DFT results

We ran DFT-r2SCAN on Zr$_{2}$RuGa$_{8}$ (space group P4/mmm, no. 123) and found that its Zr 4d partial density of states at the Fermi level per eV per Zr atom is 0.56, its Ru 4d partial density of states at the Fermi level per eV per Ru atom is 0.51, its Ga 4s partial density of states at the Fermi level per eV per Ga atom is 0.089 and its Ga 4p partial density of states at the Fermi level per eV per Ga atom is 0.22.
When Sr$_{2}$PdGa$_{10}$ (space group I4/mmm, no. 139) is calculated with DFT-r2SCAN, the Sr 4d partial density of states at the Fermi level per eV per Sr atom is 0.27, the Pd 4d partial density of states at the Fermi level per eV per Pd atom is 0.11, the Ga 4s partial density of states at the Fermi level per eV per Ga atom is 0.049 and the Ga 4p partial density of states at the Fermi level per eV per Ga atom is 0.24.
We ran DFT-r2SCAN on SrGa2AlGe (space group Imm2) and found that its Sr 4d partial density of states at the Fermi level per eV per Sr atom is 0.28, its Ga 4s partial density of states at the Fermi level per eV per Ga atom is 0.091, its Ga 4p partial density of states at the Fermi level per eV per Ga atom is 0.20, its Al 3p partial density of states at the Fermi level per eV per Al atom is 0.21, its Ge 4s partial density of states at the Fermi level per eV per Ge atom is 0.12 and its Ge 4p partial density of states at the Fermi level per eV per Ge atom is 0.17.
When VPdPtAu (space group P4mm, no. 99) is calculated with DFT-r2SCAN, the V 3d partial density of states at the Fermi level per eV per V atom is 1.55, the Pd 4d partial density of states at the Fermi level per eV per Pd atom is 0.42, the Pt 5d partial density of states at the Fermi level per eV per Pt atom is 0.52 and the Au 5d partial density of states at the Fermi level per eV per Au atom is 0.17.
When HfTiMoAl (space group P4mm, no. 99) is calculated with DFT-r2SCAN, the Hf 5d partial density of states at the Fermi level per eV per Hf atom is 0.46, the Ti 3d partial density of states at the Fermi level per eV per Ti atom is 0.56, the Mo 4d partial density of states at the Fermi level per eV per Mo atom is 0.67 and the Al 3p partial density of states at the Fermi level per eV per Al atom is 0.29.
We ran DFT-r2SCAN on Hf2PdSb (space group P21/m) and found that its Hf 5d partial density of states at the Fermi level per eV per Hf atom is 0.84, its Pd 4d partial density of states at the Fermi level per eV per Pd atom is 0.23, its Sb 5s partial density of states at the Fermi level per eV per Sb atom is 0.011 and its Sb 5p partial density of states at the Fermi level per eV per Sb atom is 0.089.
When YbFe$_{6}$Ga$_{6}$ (space group Immm, no. 71) is calculated with DFT-r2SCAN, the Yb 5d partial density of states at the Fermi level per eV per Yb atom is 0.27, the Yb 4f partial density of states at the Fermi level per eV per Yb atom is 2.05, the Fe 3d partial density of states at the Fermi level per eV per Fe atom is 0.46, the Ga 4s partial density of states at the Fermi level per eV per Ga atom is 0.020 and the Ga 4p partial density of states at the Fermi level per eV per Ga atom is 0.19.
We ran DFT-r2SCAN on Sc$_{5}$RuIn$_{4}$ (space group P4/mmm, no. 123) and found that its Sc 3d partial density of states at the Fermi level per eV per Sc atom is 0.65, its Ru 4d partial density of states at the Fermi level per eV per Ru atom is 0.46, its In 5s partial density of states at the Fermi level per eV per In atom is 0.023 and its In 5p partial density of states at the Fermi level per eV per In atom is 0.29.
We ran DFT-r2SCAN on SrCa$_{5}$Mg$_{6}$ (space group Cmmm, no. 65) and found that its Sr 4d partial density of states at the Fermi level per eV per Sr atom is 1.20 and its Ca 3d partial density of states at the Fermi level per eV per Ca atom is 0.82.
We ran DFT-r2SCAN on Mg$_{3}$Ni$_{2}$Ge$_{3}$ (space group Cmcm, no. 63) and found that its Ni 3d partial density of states at the Fermi level per eV per Ni atom is 0.41, its Ge 4s partial density of states at the Fermi level per eV per Ge atom is 0.037 and its Ge 4p partial density of states at the Fermi level per eV per Ge atom is 0.43.
We ran DFT-r2SCAN on rutile TaO$_{2}$ and found that its Ta 5d partial density of states at the Fermi level per eV per Ta atom is 0.94 and its O 2p partial density of states at the Fermi level per eV per O atom is 0.069.
When RhB (space group P63/mmc) is calculated with DFT-r2SCAN, the Rh 4d partial density of states at the Fermi level per eV per Rh atom is 0.15 and the B 2p partial density of states at the Fermi level per eV per B atom is 0.067.
We ran DFT-r2SCAN on Sc3Hf3FeAs2 (space group P-62m) and found that its Sc 3d partial density of states at the Fermi level per eV per Sc atom is 0.67, its Hf 5d partial density of states at the Fermi level per eV per Hf atom is 0.78, its Fe 3d partial density of states at the Fermi level per eV per Fe atom is 0.37, its As 4s partial density of states at the Fermi level per eV per As atom is 0.003 and its As 4p partial density of states at the Fermi level per eV per As atom is 0.075.
We ran DFT-r2SCAN on MnPt8Al2 (space group C2/m) and found that its Mn 3d partial density of states at the Fermi level per eV per Mn atom is 0.25, its Pt 5d partial density of states at the Fermi level per eV per Pt atom is 0.68 and its Al 3p partial density of states at the Fermi level per eV per Al atom is 0.18.
When Rh$_{4}$Sb$_{3}$As (space group Pm, no. 6) is calculated with DFT-r2SCAN, the Rh 4d partial density of states at the Fermi level per eV per Rh atom is 0.50, the Sb 5s partial density of states at the Fermi level per eV per Sb atom is 0.062, the Sb 5p partial density of states at the Fermi level per eV per Sb atom is 0.20, the As 4s partial density of states at the Fermi level per eV per As atom is 0.086 and the As 4p partial density of states at the Fermi level per eV per As atom is 0.22.
When Ti$_{6}$SnSb (space group Pm-3, no. 200) is calculated with DFT-r2SCAN, the Ti 3d partial density of states at the Fermi level per eV per Ti atom is 1.18, the Sn 5s partial density of states at the Fermi level per eV per Sn atom is 0.019, the Sn 5p partial density of states at the Fermi level per eV per Sn atom is 0.19, the Sb 5s partial density of states at the Fermi level per eV per Sb atom is 0.018 and the Sb 5p partial density of states at the Fermi level per eV per Sb atom is 0.13.